Simulation summary

Compound; Symmetry; Case; Theory; Remark; Result
tetragonal FeCo2; P4/mmm; -; DFT-r2SCAN; -; "r²SCAN fraction of the positive part of CTE(300 K) compensated by modes with γi < 0 0.00 %; r2SCAN full-QHA average linear CTE at room temperature 8.7 10⁻⁶/K"
amorphous SiO2/largely crystalline HfO2 with an oxide layer of 50% La and 50% Pm; -; -; DFT-r2SCAN; a learned potential made the glass; "ΔVt -0.675 V; extra thickness 2.777 Å; per-cation energy referenced to the corresponding crystalline oxide -0.431 eV"
tetragonal FeGa3(101) covered by cubic HfPdSn(110); -; -; r2SCAN+rVV10 with HSE06 band edges; -; "ΔEv (HfPdSn relative to FeGa3) 0.39 eV; ΔEc (HfPdSn relative to FeGa3) 0.05 eV"
orthorhombic Ta11Nb; Cmmm; -; DFT-r2SCAN; -; "reflectance trough wavelength 550 nm; dip reflectivity R_dip 35 %"
tetragonal Ta2W3TiC6; P4mm; -; SG4; -; cell volume per atom 10.4 Å3/atom
Ti2ZnN; P63/mmc; -1.2% uniaxial strain along [1-100]; DFT-PBEsol; -; cell volume per atom 12.7 Å3/atom
monoclinic strontium manganate(VI); P21/c; -; r2SCAN+U; -; elastic constant C46 -7.9 GPa
monoclinic Rb3MoF6; P21/c; -; r2SCAN+U; -; "ΔE_hull 0.0 meV/atom; mass density 3.94 g/cm^3"
Rh3NiGa2; P-3m1; -; rVV10; doubtful: it includes the strain energy of another functional's geometry; formation energy per atom -0.41 eV atom⁻¹
AgMo3O6(PO4)2; P21/m; (10-1) surface, ending in Ag (out of AgMo) over 2 O, Mo, O, O, O, O, Mo (out of AgMo) and P; r2SCAN+U; -; local magnetic moment of the topmost Mo atoms 0.00 Bohr magnetons
cubic manganese hexafluorozirconate; -; biaxially strained by +1% in the (001) plane, cell otherwise fixed; PBE0; -; calculated Eg 6.63 eV
monoclinic RbSn4S8; C2/m; temperature: 300 K; r2SCAN+rVV10; "metallic, and in good metals electrons carry most of the heat; the lattice part leaves out scattering by electrons, so may be too high"; "lattice thermal conductivity along the a axis within a single 100 nm grain 2.6 W/(m·K); intragranular κ_lat along the b axis (grain size 100 nm) 2.6 W/(m·K); lattice thermal conductivity κL of an individual 100 nm crystallite along the c axis 1.1 W/(m·K)"
macedonite (PTO); -; F substitutional on O, 1b site (0.5, 0.5, 0.84); r2SCAN with HSE06 band edges; further charges may be stable; "number of unpaired electrons in the +1 charge state 0.00; number of unpaired electrons in the 0 charge state 1"
cubic Ir(100) on a tetragonal CaWO4(001) substrate; -; -; r2SCAN+rVV10; -; "shortest film–substrate distance 2.03 Å; interfacial dipole shift 1.07 eV"
trigonal PbRhPuO6; P-31c; -; DFT-r2SCAN; -; "ΔE_hull 132 meV/atom; E_coh 4.91 eV atom⁻¹; mass density 8.19 g/cm^3; spin-orbit-corrected formation energy per atom -1.769 eV atom⁻¹"
PtAu5; Cmmm; -; DFT-r2SCAN; -; bulk modulus K 170 GPa